Computed values

r²SCAN gives AgHf$_{2}$(PO$_{4}$)$_{3}$ (R$\bar{3}$c, #167) a C11 of 206 GPa, a C12 of 101 GPa, a C13 of 90.3 GPa, a C33 of 159 GPa, a C44 of 54.1 GPa and a C14 of -12.4 GPa.
vdW-DF2 predicts that a (110)-oriented Ba$_{2}$SrZn surface (P4mm, #99) (11.4 Å thin film) (remark: doubtful: it includes the strain energy of another functional's geometry) has a surface energy per unit area of 0.32 J/m2.
HSE06 gives RaAg$_{2}$SiS$_{4}$ (I222, #23) ([010], [001] shear strain component = +1.2%) a calculated E$_{g}$^dir of 2.739 eV, an orientationally averaged effective hole mass (harmonic average) of 0.514 m_0, a total energy per atom referenced to zero strain of -0.188 meV atom⁻¹ and a shear stress component of 0.228 GPa.
AMSET without the carriers' screening of phonons (r2SCAN's bands fitted to HSE06's, with spin-orbit coupling) predicts that Ag2MgGeSe4 (I-4) has a POP share of the total electron scattering rate at 600 K (pure crystal) of 94 %, a best-to-worst-axis S²σ ratio at 600 K from AMSET, at the electron concentration that maximizes the best-axis S²σ of 1.0, an AMSET-calculated best-axis power factor (PF) at 600 K, maximized over electron concentration of 4.6 μW/(cm K²), a σ (AMSET, n$_{e}$ = 10¹⁹ cm⁻³, T = 600 K) of 154 S/cm and a μ$_{e}$ (n = 10¹⁹ cm⁻³, 600 K, AMSET) of 96 cm²/Vs.
r²SCAN gives the (10-11) surface of BaZrGe3O9 (P-6c2) (ending in O over O and Ge2O3 and, on the other side, ending in BaO3 over O) an average surface energy of the two slab faces of 1.25 J/m2 and a mean direction-averaged surface stress (tensile positive) of 1.1 N/m.
r2SCAN+rVV10 predicts that cubic Si (100) with a pyrochlore La$_{2}$Sn$_{2}$O$_{7}$ (100) overlayer has a minimum distance across the interface d$_{min}$ of 1.68 Å.
SG4 gives Pd$_{2}$AgAl (P4/mmm, #123) (remark: doubtful: it includes the strain energy of another functional's geometry) an E$_{form}$ of -0.60 eV atom⁻¹.
r2SCAN shifted to the HSE06 gap gives BaY$_{2}$TiN$_{4}$ (Cmcm, #63) a calculated E$_{onset}$ − E$_{g}$ of 0.40 eV, an absorption threshold for vertical transitions at α = 10 μm⁻¹ of 2.95 eV, a direct absorption coefficient at 589 nm of 0.00 per μm and an ideal PCE at 0.5 μm absorber thickness (direct transitions only) of 9.6 %.
r²SCAN gives Sr2HoNbO6 (P21/c) a total (electronic + ionic) dielectric constant of 31.2. In the lab, Sr2HoNbO6 (phase not stated) shows a static permittivity of 32 (ceramic, microwave frequency).
r2SCAN with HSE06 band edges gives platinum on the silicon site (PtSi) in β-Si$_{3}$N$_{4}$ a number of singly occupied orbitals in the +2 charge state of 0.00, a number of singly occupied orbitals in the +1 charge state of 1, a number of singly occupied orbitals in the 0 charge state of 0.00, a number of singly occupied orbitals in the -1 charge state of 1, a number of singly occupied orbitals in the -2 charge state of 0.00 and a number of singly occupied orbitals in the -3 charge state of 1.
r2SCAN+rVV10 predicts that orthorhombic Ag$_{2}$SeO$_{4}$ (001) with a cubic YSb (100) overlayer (remark: this method failed a lab check: work of separation) has a separation work of 1.32 J/m2.
r²SCAN predicts that Ti$_{3}$TaC$_{3}$ (Cmcm, #63) has a density of states within about 0.4 eV of the Fermi energy of 0.344 states/eV per atom, a G$_{Hill}$ of 145.6 GPa, a modulus of elasticity (Hill average) of 362.2 GPa, a ν$_{H}$ of 0.244, a v$_{L}$ (polycrystal) of 7.641 km s⁻¹ and a shear sound speed (polycrystalline) of 4.447 km s⁻¹.
r2SCAN with spin–orbit coupling predicts that anti-K2NiF4-type K$_{4}$OBr$_{2}$ has an intrinsic conductivity per unit relaxation time (σ/τ) at T = 900 K of 0.0020 ×10¹⁸ per Ω m s.
r2SCAN+rVV10 gives K2AuSbCl6 (P1) an atomic volume of 29.7 Å³ per atom.
r²SCAN gives La$_{2}$Fe$_{2}$B$_{2}$C (C2/m, #12) (remark: The state that began with all its spins parallel has lost its moments, and lies 23 meV per spin above this order in r2SCAN, which is far less than parallel spins do in the model. So its spins don't follow the model, and none of these values can be relied on) an average spin moment m$_{s}$ per Fe site including the moments it induces of 0.89 μ_B.
MACE-MPA-0 (machine-learned potential) predicts that LaZn$_{5}$Ga$_{2}$ (Immm, #71) (remark: without LO-TO splitting) has a highest-frequency Γ mode without LO–TO splitting of 217 cm-1.